Calculated properties

CoMn3Te4 (C2/m, monoclinic) | MACE-MPA-0 (machine-learned potential) | cell volume (16 atoms) 346.3 Å³
LaAuGe2 (P2_1/m, monoclinic) | PBEsol | cell volume (8 atoms) 172.8 Å³
ordered In0.5Ga0.5S (P3m1, trigonal) | PET-MAD-S 1.6+D3(BJ) (machine-learned potential) | cell volume 190.0 Å³ | number of atoms in the cell 8 | volume per atom 23.75 Å³
Pb2BeO3 (R32) | r2SCAN+rVV10 | cell volume (hexagonal axes, 18 atoms) 343.8 Å³